Calculated properties

Crystal, Symmetry, Method, Remark, Result
barium platinum oxide Ba₃PtO, "Pnma, orthorhombic", r2SCAN+rVV10, -, unit cell volume 574.6 Å³; number of atoms in the cell 20
Ir-Co-Ni-Al compound IrCoNiAl₃, "Amm2, orthorhombic", r²SCAN, -, unit cell volume 148.5 Å³; number of formula units Z 2; volume per atom 12.38 Å³
Sn₂SiGe₂, "R3m, rhombohedral", GGA-PBEsol, -, unit cell volume (hexagonal axes) 802.1 Å³; number of formula units Z 6; volume per atom 26.74 Å³
Mn-Ir-Be compound MnIrBe₂, "Fm-3m, cubic", r²SCAN, -, unit cell volume (Z = 4) 171.0 Å³
Hf-Ni-Ga compound HfNi₆Ga, "P4/mmm, tetragonal", PET-OMat-S (machine-learned potential), -, unit cell volume (Z = 1) 96.90 Å³
HfGeSe, P4/nmm, GGA-PBEsol, -, unit cell volume 109.6 Å³; number of atoms in the cell 6
ZrRuSi, P-62m, r²SCAN, -, unit cell volume 142.9 Å³; number of atoms in the cell 9
yttrium iron rhodium boride Y₂FeRh₄B₄, "Fmmm, orthorhombic", r²SCAN, -, unit cell volume (44 atoms) 568.9 Å³
scandium titanium oxide ScTiO₃, "R-3, rhombohedral", r²SCAN, -, unit cell volume (hexagonal axes) 332.7 Å³; number of formula units Z 6
ordered Hf₀.₅Zr₀.₅O₂, "P-4m2, tetragonal", MACE-MPA-0 (machine-learned potential), -, unit cell volume (6 atoms) 69.21 Å³
monoclinic W₁₈O₄₉, -, r2SCAN+D3, -, unit cell volume 878.4 Å³; number of formula units Z 1
dysprosium iridium silicide DyIr₂Si₂, "P4/nmm, tetragonal", r²SCAN, -, unit cell volume (Z = 2) 165.1 Å³
layered LiRhO2, R-3m, r²SCAN, -, unit cell volume (hexagonal axes) 112.8 Å³; number of atoms in the cell 12; volume per atom 9.400 Å³
K4ZnBiSb, R3m, r²SCAN, -, "unit cell volume (hexagonal axes, Z = 3) 919.9 Å³"
SnSiGe₂, "R3m, rhombohedral", GFN1-xTB (tight binding), -, unit cell volume (hexagonal axes) 304.2 Å³; number of formula units Z 3
ZrSnSe2Te2, P2/m, rVV10, -, unit cell volume 181.4 Å³; number of formula units Z 1
Nb-Fe-Co compound NbFe₂Co₈, "C2/m, monoclinic", GGA-PBEsol, -, unit cell volume (22 atoms) 242.2 Å³
molybdenum gallium carbide Mo₅GaC₂, "Immm, orthorhombic", r²SCAN, -, unit cell volume (Z = 2) 205.9 Å³
titanium iridium oxide TiIr₃O₈, "C2/m, monoclinic", GGA-PBEsol, -, unit cell volume 253.5 Å³; number of atoms in the cell 24
Rb2Na2SeTe, P4mm, PBEsol+SOC, -, unit cell volume 200.2 Å³; number of atoms in the cell 6
Ir-Cu-Al compound Ir₂Cu₂Al₃, "I4mm, tetragonal", GGA-PBEsol, -, unit cell volume 182.2 Å³; number of atoms in the cell 14
niobium manganese silicide Nb₁₁MnSi₂₄, "C222, orthorhombic", r²SCAN, -, unit cell volume 1036 Å³; number of atoms in the cell 72
BaMnCoGa₂P, "P4/nmm, tetragonal", r²SCAN, -, unit cell volume (Z = 2) 243.4 Å³
MgBeSn2As4, I-4, mBEEF, -, unit cell volume 397.0 Å³; number of atoms in the cell 16; volume per atom 24.81 Å³
Mo-Cu compound Mo₃Cu₂, "I4/mmm, tetragonal", SevenNet-l3i5 (machine-learned potential), doubtful: it relaxed to a cell whose proportions differ from the given one's by over 8%, unit cell volume 146.4 Å³; number of atoms in the cell 10
Sc₉B₃In₂Sn, "P-3m1, trigonal", GGA-PBEsol, -, unit cell volume (15 atoms) 296.8 Å³
B2NSb, P-3m1, rVV10, -, unit cell volume (8 atoms) 106.5 Å³
ordered TaMo₀.₅W₀.₅S₄, "Pmm2, orthorhombic", r2SCAN+D3(BJ), -, unit cell volume 224.5 Å³; number of atoms in the cell 12
ordered SnSe₀.₅S₀.₅, "I4₁/amd, tetragonal", GGA-PBEsol, -, unit cell volume (16 atoms) 400.4 Å³
Pd-Ni-Sn compound PdNiSn₄, "P4/mmm, tetragonal", HISS+SOC, -, unit cell volume (Z = 1) 125.5 Å³
moganite (SiO₂), -, SevenNet-l3i5 (machine-learned potential), -, unit cell volume (36 atoms) 498.9 Å³
L11 PtCu, "R-3m, rhombohedral", r²SCAN, -, "unit cell volume (hexagonal axes, Z = 3) 81.93 Å³"